Q: What does hybrid DFT (HSE06) give for interstitial H in Bi2O2(SO4) (space group C2/c)?
A: The transition level above valence band (+1/-1) is 3.26 eV and the transition level below conduction band (+1/-1) is 0.77 eV.

Q: What does hybrid DFT (HSE06) give for B on Si's site next to a vacancy of N in Si2N2O (space group Cmc21) (remark: B_Si–v_N can rearrange into a lower defect)?
A: The transition level above valence band (0/-2) is 5.33 eV and the transition level below conduction band (0/-2) is 1.27 eV.

Task: estimate the r²SCAN with HSE06 band edges result for a sulfur-on-oxygen substitution in Mo2O4(P2O7) (space group Pnma, No. 62) (site 4c at 0.05 0.25 0.08).
Answer: transition level above valence band (+4/+3) 1.77 eV and transition level below conduction band (+4/+3) 2.45 eV

Task: estimate the DD-RSH-CAM result for Ti on Ge's site in TiGeO4 (space group Cmmm).
Answer: transition level above valence band (+1/0) 0.85 eV and transition level below conduction band (+1/0) 3.04 eV

Q: What does hybrid DFT (HSE06) give for a complex of a boron-on-silicon substitution and a boron-on-silicon substitution in 4H-silicon carbide (space group P63mc, No. 186) (remark: the host may rearrange around B_Si–B_Si(+2); at or just beyond a band edge in HSE06)?
A: The transition level above valence band (+2/0) is -0.04 eV and the transition level below conduction band (+2/0) is 3.18 eV.

Q: What does r²SCAN with HSE06 band edges give for interstitial oxygen in Bi2Si2O7 (space group C2/m, No. 12)?
A: The transition level above valence band (+1/0) is 0.36 eV, the transition level below conduction band (+1/0) is 3.12 eV, the transition level above valence band (0/-1) is 1.26 eV, the transition level below conduction band (0/-1) is 2.22 eV, the transition level above valence band (-1/-2) is 1.27 eV and the transition level below conduction band (-1/-2) is 2.22 eV.

Task: estimate the r²SCAN with HSE06 band edges result for the hydrogen interstitial in YZnPO (space group R-3m, No. 166).
Answer: transition level above valence band (+1/-1) 0.23 eV and transition level below conduction band (+1/-1) 1.81 eV

Q: What does hybrid DFT (HSE06) give for antisite calcium on the zirconium sublattice in Ca2ZrO4 (space group Pbam, No. 55) (remark: further charges may be stable)?
A: The transition level above valence band (0/-1) is 0.52 eV, the transition level below conduction band (0/-1) is 4.95 eV, the transition level above valence band (-1/-2) is 1.25 eV and the transition level below conduction band (-1/-2) is 4.21 eV.